compound, symmetry, theory, result
cubic ordered V3Sn0.5Si0.5, Pm-3, r2SCAN with spin–orbit coupling, m_orb(V) for M ∥ a -0.003 μ_B
Nb2CrPd9, P4/mmm, r2SCAN with spin–orbit coupling, local orbital moment on Nb for spin quantisation along the c axis -0.008 μ_B; m_orb(Nb) for M ∥ a -0.009 μ_B
orthorhombic Ir4RhFe, Pmmm, r2SCAN with spin–orbit coupling, orbital moment μL of Rh for b-axis magnetisation 0.005 μ_B; local orbital moment on Fe for spin quantisation along the c axis 0.101 μ_B
orthorhombic Mn4V3Ta, Pmmm, r2SCAN with spin–orbit coupling, m_orb(Ta) for M ∥ a -0.043 μ_B; local orbital moment on Ta for spin quantisation along the c axis -0.048 μ_B
Ti3CoAl3Ge2, P-62m, r2SCAN with spin–orbit coupling, local orbital moment on Ti for spin quantisation along the c axis -0.005 μ_B; m_orb(Ti) for M ∥ a -0.004 μ_B; m_orb(Co) for M ∥ a 0.032 μ_B
cubic NiCoZrSc, F-43m, r2SCAN with spin–orbit coupling, local orbital moment on Zr for spin quantisation along the c axis -0.003 μ_B; local orbital moment on Co for spin quantisation along the c axis 0.047 μ_B
trigonal Co8NbMg3, P3m1, r2SCAN with spin–orbit coupling, local orbital moment on Nb for spin quantisation along the c axis -0.014 μ_B; m_orb(Nb) for M ∥ a -0.009 μ_B
trigonal Ga2Cr3TiC2, P3m1, r2SCAN with spin–orbit coupling, local orbital moment on Ti for spin quantisation along the c axis -0.003 μ_B; m_orb(Ti) for M ∥ a -0.004 μ_B
cubic PtNi6Sb, Fm-3m, r2SCAN with spin–orbit coupling, m_orb(Ni) for M ∥ a 0.029 μ_B; m_orb(Pt) for M ∥ a 0.077 μ_B
La3Co2Ge2, Immm, r2SCAN with spin–orbit coupling, local orbital moment on Co for spin quantisation along the c axis 0.107 μ_B; local orbital moment on Ge for spin quantisation along the c axis -0.002 μ_B; orbital moment μL of Co for b-axis magnetisation 0.083 μ_B; orbital moment μL of Ge for b-axis magnetisation -0.001 μ_B
hexagonal CrLaGe3, P6_3/mmc, r2SCAN with spin–orbit coupling, m_orb(La) for M ∥ a -0.002 μ_B
tetragonal Ga2CoMn, I4/mmm, r2SCAN with spin–orbit coupling, local orbital moment on Co for spin quantisation along the c axis 0.047 μ_B; m_orb(Co) for M ∥ a 0.070 μ_B